DFT results

formula, space group, functional, result
HfWTi2O8, Cmm2, DFT-PBEsol, volume of the unit cell (Z = 2) 267.2 Å³
LiCuWO4, R-3, r2SCAN+U, "volume of the conventional unit cell (hexagonal axes, 126 atoms) 1768 Å³"
V12PtGa3, Pmmm, DFT (r2SCAN), unit cell volume (Z = 1) 218.6 Å³; volume per atom 13.66 Å³
CaThV2O8, C2/c, r2SCAN+U, unit cell volume 1365 Å³; number of formula units Z 8
CaCeV2O8, I-4m2, r2SCAN+rVV10, unit-cell volume 325.7 Å³; number of atoms in the cell 24
InGa2BP4, P-42m, DFT-PBEsol, unit cell volume 150.5 Å³; number of atoms in the cell 8
Sr3PtTi2O9, C2/m, DFT (r2SCAN), unit cell volume (60 atoms) 721.8 Å³
Sr4GeSI2, P2/m, PBE0, unit cell volume (Z = 1) 286.3 Å³
YGaAl2N4, P-42m, PET-OMat-S (machine-learned potential), unit-cell volume (8 atoms) 101.7 Å³; volume per atom 12.71 Å³
KCoCl4, I4_1/a, r2SCAN+U, volume of the unit cell (Z = 4) 686.6 Å³
SnGe, F-43m, DFT-PBEsol, unit cell volume 228.0 Å³; number of formula units Z 4
BaBiBO4, C2/m, SevenNet-l3i5 (machine-learned potential), unit cell volume 456.5 Å³; number of atoms in the cell 28